When Ga4B6O15 (R3) is calculated with DFT-r2SCAN, the √⟨u²⟩ per Cartesian component for Ga at 0 K is 0.036 Å, the √⟨u²⟩ per Cartesian component for B at 0 K is 0.052 Å and the √⟨u²⟩ per Cartesian component for O at 0 K is 0.053 Å.

When Ca3(AsO4)2 (R-3m) is calculated with DFT-r2SCAN, the calculated band gap is 5.03 eV.

We ran DFT-r2SCAN on Ca2CrRe2O12 (Pba2) and found that its r2SCAN electronic dielectric constant is 2.82.

When Sr3TaAs3O (Pnma) is calculated with r²SCAN+rVV10, the vibrational Helmholtz free energy at 50 K is 32 meV per atom, the vibrational Helmholtz free energy at 100 K is 27 meV per atom, the vibrational Helmholtz free energy at 200 K is 5 meV per atom, the vibrational Helmholtz free energy at 298 K is -27 meV per atom, the vibrational Helmholtz free energy at 600 K is -168 meV per atom and the vibrational Helmholtz free energy at 1000 K is -413 meV per atom.

When the (100) surface of Cd5S3Se2 (Immm) (7.7 Å film) is calculated with r²SCAN+SOC, the conduction band minimum below the vacuum level is 4.76 eV.

We ran HSE06 + spin-orbit coupling on Pt3In7 (Im-3m) and found that its 300 K conductivity-to-relaxation-time ratio (undoped) is 450 ×10¹⁸ per Ω m s, its 600 K conductivity-to-relaxation-time ratio (undoped) is 450 ×10¹⁸ per Ω m s and its 900 K conductivity-to-relaxation-time ratio (undoped) is 450 ×10¹⁸ per Ω m s.

We ran HSE06 + spin-orbit coupling on CB electrons in Cu3PO4 (P-3m1) and found that its Seebeck coefficient at 900 K and a carrier concentration of 1e+18 cm⁻³ is -663 μV K⁻¹, its Seebeck coefficient at 900 K and a carrier concentration of 1e+19 cm⁻³ is -465 μV K⁻¹, its Seebeck coefficient at 900 K and a carrier concentration of 1e+20 cm⁻³ is -268 μV K⁻¹ and its Seebeck coefficient at 900 K and a carrier concentration of 1e+21 cm⁻³ is -85 μV K⁻¹.

When CoCrTeO6 (P-31c) is calculated with DFT-HSE06, the calculated band gap is 0.92 eV.

When SrLaCu2Si2 (P-3m1) is calculated with DFT-r2SCAN, the compression modulus is 72 GPa.

We ran r²SCAN+rVV10 on C3H5N3S (P2_1/c) and found that its E_hull is 193 meV per atom, its cohesive energy of the solid is 4.40 eV per atom and its mass density is 1.47 g/cc.

When a Cl-on-S substitution in tetragonal SiS2 (in the growth that favours it most) is calculated with r²SCAN with HSE06 band edges, the formation energy at the VBM for charge state +1 is -0.77 eV, the formation energy at the VBM for charge state 0 is 1.88 eV and the formation energy at the VBM for charge state -1 is 4.98 eV.

When LaInMgTeSe2 (Pm) is calculated with DFT-PBEsol, the atomic volume is 31.8 Å³ per atom.

When valence-band holes in CsNdS2 (R-3m) is calculated with DFT-HSE06, the Seebeck coefficient at 600 K and a carrier concentration of 1e+18 cm⁻³ is 708 μV K⁻¹, the Seebeck coefficient at 600 K and a carrier concentration of 1e+19 cm⁻³ is 510 μV K⁻¹, the Seebeck coefficient at 600 K and a carrier concentration of 1e+20 cm⁻³ is 318 μV K⁻¹ and the Seebeck coefficient at 600 K and a carrier concentration of 1e+21 cm⁻³ is 158 μV K⁻¹.

When HgZnSe2 (I-42d) is calculated with DFT-r2SCAN, the G-modulus is 21 GPa and the tensile modulus is 56 GPa.

When ZnMnGeO4 (Pnma) is calculated with r²SCAN+U, the maximum sphere-projected spin moment is 4.24 μ_B and the altermagnetic stabilisation energy, min E_other − min EAM is -2.3 meV per magnetic atom.

We ran DFT-r2SCAN on MoAlB MAB phase (Cmcm) and found that its mass density is 6.41 g/cc, its energy above the convex hull of competing phases is -44 meV per atom, its cohesive energy of the solid is 5.62 eV per atom and its N(EF) is 0.22 per eV per atom. Experimentally, it has a density of 6.373 g/cm³.